Crystal	Symmetry	Theory	Remark	Result
HfSnO$_{4}$	Pmma	MACE-MPA-0 (machine-learned potential)	-	volume of the conventional unit cell (12 atoms) 250.5 Å³
GdCuPb	P6$_{3}$/mmc	PET-OMat-S (machine-learned potential)	-	volume of the conventional unit cell (Z = 2) 139.9 Å³
Mo3CrS4Se4	P3m1	GFN1-xTB (tight binding)	doubtful: it relaxed to a cell whose proportions differ from the given one's by over 8%	volume of the conventional unit cell 215.8 Å³; number of formula units Z 1
Li$_{3}$Fe$_{2}$PdF$_{12}$	I4$_{1}$md	r²SCAN+U	-	volume of the conventional unit cell 799.2 Å³; number of formula units Z 4; volume per atom 11.10 Å³
RbTa$_{3}$SnSb$_{4}$	P6/mmm	r²SCAN+rVV10	-	volume of the conventional unit cell (9 atoms) 260.6 Å³; volume per atom 28.96 Å³
RbAg$_{3}$O$_{2}$	P$\bar{3}$m1	PBE	-	volume of the conventional unit cell (6 atoms) 154.2 Å³
Au$_{3}$Al	Fmmm	optPBE-vdW	-	volume of the conventional unit cell (16 atoms) 279.3 Å³
Pd$_{5}$InSe	P4/mmm	PET-MAD-S 1.6 (machine-learned potential)	-	volume of the conventional unit cell 116.0 Å³; number of formula units Z 1; volume per atom 16.57 Å³
Ta$_{4}$ZrRh	P4/mmm	r²SCAN	-	volume of the conventional unit cell 107.8 Å³; number of formula units Z 1; volume per atom 17.97 Å³
CrPdAs	Pnma	PBEsol	-	volume of the conventional unit cell (Z = 4) 177.7 Å³
ZnSnSbP	I2$_{1}$2$_{1}$2$_{1}$	r²SCAN	-	volume of the conventional unit cell 429.0 Å³; number of atoms in the cell 16
HfNb3Si4	Pm	PET-MAD-S 1.6 (machine-learned potential)	-	volume of the conventional unit cell 125.0 Å³; number of atoms in the cell 8